{"compound": "Ti5FeSb3", "space_group": "P63/mcm", "method": "r²SCAN", "convex hull distance ΔE_hull [meV per atom]": 0.0, "cohesive energy [eV per atom]": 4.48, "density of states at the Fermi energy [per eV per atom]": 0.70, "unrenormalised electronic heat capacity coefficient [mJ/(mol K²)]": 14.85, "theoretical density [g cm⁻³]": 6.94, "energy of formation including the spin-orbit interaction [eV per atom]": -0.506}
{"compound": "Zr3RuIr2 intermetallic", "space_group": "Cmmm", "method": "r²SCAN", "convex hull distance ΔE_hull [meV per atom]": 81, "cohesive energy [eV per atom]": 7.08, "density of states at the Fermi energy [per eV per atom]": 0.67, "unrenormalised electronic heat capacity coefficient [mJ/(mol K²)]": 9.54, "theoretical density [g cm⁻³]": 11.93, "energy of formation including the spin-orbit interaction [eV per atom]": -0.801}
{"compound": "Sc2CuAg3 intermetallic", "space_group": "P4mm", "method": "r²SCAN", "convex hull distance ΔE_hull [meV per atom]": 20, "cohesive energy [eV per atom]": 3.69, "density of states at the Fermi energy [per eV per atom]": 0.35, "unrenormalised electronic heat capacity coefficient [mJ/(mol K²)]": 5.04, "theoretical density [g cm⁻³]": 7.48}
{"compound": "titanium nickel silicide (TiNi2Si2)", "space_group": "I4/mmm", "system": "at p = 10 GPa", "method": "PBEsol+DMFT", "Sommerfeld parameter γ [mJ/(mol K²)]": 9.245}
{"compound": "Ni13Al2", "space_group": "P-1", "method": "r²SCAN", "convex hull distance ΔE_hull [meV per atom]": 47, "cohesive energy [eV per atom]": 4.69, "density of states at the Fermi energy [per eV per atom]": 0.99, "unrenormalised electronic heat capacity coefficient [mJ/(mol K²)]": 35.0, "theoretical density [g cm⁻³]": 8.39}
{"compound": "manganese tetraboride(010) (MnB4)", "space_group": "Pnnm", "system": "13.3 Å slab", "method": "PBEsol+DMFT", "Sommerfeld parameter γ [mJ/(mol K²)]": 8.250}
{"compound": "calcium rhodium titanium oxide (Ca2RhTiO6)", "space_group": "P21/c", "method": "r²SCAN", "vibrational contribution to the entropy at 50 K [J/(mol K)]": 6, "vibrational contribution to the entropy at 100 K [J/(mol K)]": 37, "vibrational contribution to the entropy at 200 K [J/(mol K)]": 118, "vibrational contribution to the entropy at 298 K [J/(mol K)]": 189, "vibrational contribution to the entropy at 600 K [J/(mol K)]": 342, "vibrational contribution to the entropy at 1000 K [J/(mol K)]": 465}
{"compound": "YAu3 intermetallic", "space_group": "Pm-3n", "method": "r²SCAN", "convex hull distance ΔE_hull [meV per atom]": 23, "cohesive energy [eV per atom]": 4.33, "density of states at the Fermi energy [per eV per atom]": 0.12, "unrenormalised electronic heat capacity coefficient [mJ/(mol K²)]": 1.12, "theoretical density [g cm⁻³]": 14.12, "energy of formation including the spin-orbit interaction [eV per atom]": -0.740}